Computed values

According to r²SCAN+U, Ti3WO8 in P2/m has a volume of the conventional unit cell of 128.9 Å³ and a number of atoms in the cell of 12.
According to PET-MAD-S 1.6 (machine-learned potential), C49 HfSi2 in Cmcm has a volume of the conventional unit cell (Z = 4) of 193.4 Å³.
At the r²SCAN level, Ba2La5Cu12 in P6/mmm shows a volume of the conventional unit cell of 451.4 Å³ and a number of formula units Z of 1.
According to rVV10, Ga2CCl2 in No. 164 has a volume of the conventional unit cell of 83.26 Å³, a number of atoms in the cell of 5 and a volume per atom of 16.65 Å³.
According to HSEsol, the titanium platinum silicide Ti3Pt2Si in No. 123 has a volume of the conventional unit cell of 86.86 Å³, a number of formula units Z of 1 and a volume per atom of 14.48 Å³.
At the r²SCAN+D4 level, the iron germanide Fe2Ge3 in No. 116 shows a volume of the conventional unit cell (Z = 4) of 276.4 Å³.
At the LDA level, AgCNS in No. 58 shows a volume of the conventional unit cell (Z = 4) of 292.6 Å³.
According to PET-OMat-S (machine-learned potential), NiAsP in No. 29 has a volume of the conventional unit cell (Z = 4) of 177.9 Å³ and a volume per atom of 14.82 Å³.